DFT (r2SCAN) gives Hf<sub>3</sub>InC<sub>2</sub> MAX phase a total spin moment per formula unit of 0.00 μB.
DFT-LDA gives Np<sub>2</sub>Pt<sub>2</sub>In in No. 127 (remark: not the ground state) a total magnetic moment per formula unit of 7.1 μB.